PdTeCl2 (space group P-1) was studied in HSE06 hybrid DFT, where its calculated energy band gap equals 1.7 eV.
RbK2OI (space group P4/mmm) was studied in r²SCAN+rVV10, where its calculated energy band gap equals 1.2 eV.
ThGeTe4 (space group Cmc21) was studied in HSE06 hybrid DFT, where its calculated energy band gap equals 1.1 eV.
Within evGW0, Sr2PCl (space group R-3m) is found to have a calculated energy band gap of 2.9 eV.
Within r²SCAN+D3(BJ), Li8Te3S (space group Pm-3m) is found to have a calculated energy band gap of 2.8 eV.
Within r2SCAN meta-GGA, the thorium platinum germanide ThPtGe (space group F-43m) is found to have a calculated energy band gap of 0.0 eV.
Within r²SCANh, Mg2TiC2 (space group P-3m1) is found to have a calculated energy band gap of 0.0 eV.
ZrGe2O6 (space group C2) was studied in HSE06 hybrid DFT, where its calculated energy band gap equals 6.0 eV.
Within r2SCAN meta-GGA, KLi(NO3)2 (space group P-4) is found to have a calculated energy band gap of 3.8 eV.
the strontium lanthanum iodide SrLa2I6 (space group Fmmm) (nonmagnetic calculation) was studied in r²SCAN+rVV10, where its calculated energy band gap equals 0.0 eV.
When unstrained Se (grey (trigonal), P3121) is measured, the band gap is 1.8 eV. Se (space group P3121) (biaxial ε∥ = +1.2%, (0001) plane) was studied in PBE+D3(BJ)+SOC, where its calculated energy band gap equals 0.4 eV.
Within r2SCAN meta-GGA, the lithium aluminum tin arsenide LiAlSn2As4 (space group Pc) is found to have a calculated energy band gap of 1.0 eV.
CdRh2O4 (space group Fd-3m) was studied in an optimally tuned hybrid with spin-orbit coupling, where its calculated energy band gap equals 2.4 eV.
Within r²SCAN+rVV10, PrSbTe (space group P4/nmm) is found to have a calculated energy band gap of 0.0 eV.
Within r2SCAN meta-GGA, PtBS3 (space group P-31m) is found to have a calculated energy band gap of 0.9 eV.
intermetallic Hf3Ti5Ga2Al2 (space group P-3m1) was studied in r2SCAN meta-GGA, where its calculated energy band gap equals 0.0 eV.